First-principles data

formula, symmetry, method, result
CsAlSiO4, No. 173, DFT-r2SCAN, volume of the unit cell 227.3 Å³; number of formula units Z 2
BaAl4SnTe8, C2, DFT-r2SCAN, volume of the unit cell (28 atoms) 973.8 Å³
halite (NaCl), -, PET-MAD-S 1.6 (machine-learned potential), volume of the unit cell 175.8 Å³; number of atoms in the cell 8
ordered Ba0.875Sr0.125O, No. 187, PET-OMAD-S (machine-learned potential), volume of the unit cell 315.4 Å³; number of atoms in the cell 16; volume per atom 19.71 Å³
La2CoC, No. 71, DFT-r2SCAN, volume of the unit cell 197.9 Å³; number of formula units Z 2; volume per atom 24.74 Å³
NiBe, No. 227, DFT-r2SCAN, volume of the unit cell (16 atoms) 147.0 Å³
AlCu2InO4, No. 12, MACE-MPA-0 (machine-learned potential), volume of the unit cell 196.9 Å³; number of formula units Z 2; volume per atom 12.31 Å³
Al2Sn2Se3S, No. 42, DFT-PBEsol, volume of the unit cell 793.2 Å³; number of formula units Z 4
chalcopyrite MgSiAs2, -, PET-OMAD-S (machine-learned potential), volume of the unit cell 374.0 Å³; number of atoms in the cell 16
Na3Ni11Co3O28, P1, r2SCAN+rVV10, volume of the unit cell 516.1 Å³; number of formula units Z 1; volume per atom 11.47 Å³
U3Si2C2, No. 139, DFT-r2SCAN, volume of the unit cell (14 atoms) 238.1 Å³; volume per atom 17.01 Å³
Cs3KRb2O6, No. 44, SevenNet-l3i5 (machine-learned potential), volume of the unit cell 605.7 Å³; number of formula units Z 2; volume per atom 25.24 Å³
Al3InAs4, No. 215, PW91, volume of the unit cell 198.4 Å³; number of formula units Z 1
ScCuPb, P-62m, DFT-PBEsol, volume of the unit cell 174.8 Å³; number of formula units Z 3; volume per atom 19.42 Å³
Si5C3Ge2, No. 44, DFT-r2SCAN, volume of the unit cell 277.7 Å³; number of atoms in the cell 20
YAg2, I4/mmm, DFT-PBEsol, volume of the unit cell (6 atoms) 122.8 Å³
defect chalcopyrite ZnGa2S4, -, DFT-PBE, volume of the unit cell 302.8 Å³; number of atoms in the cell 14
SrGeF6, No. 225, SevenNet-0 (machine-learned potential), volume of the unit cell 609.7 Å³; number of formula units Z 4
TaVIr10, No. 44, SG4, volume of the unit cell (Z = 2) 340.2 Å³
CdGa4Sb4Se, R3m, DFT-r2SCAN, volume of the unit cell (hexagonal axes) 865.8 Å³; number of atoms in the cell 30
MnFe2O6, No. 149, DFT-r2SCAN, volume of the unit cell 83.88 Å³; number of formula units Z 1
Ge3Si2C, No. 8, DFT-PBEsol, volume of the unit cell (Z = 2) 210.9 Å³
Mn5ZnGa4, No. 2, DFT-r2SCAN, volume of the unit cell (Z = 1) 141.3 Å³
ordered Zr0.75Ti0.25O2, No. 121, CHGNet 0.3.0 (machine-learned potential), volume of the unit cell 275.1 Å³; number of atoms in the cell 24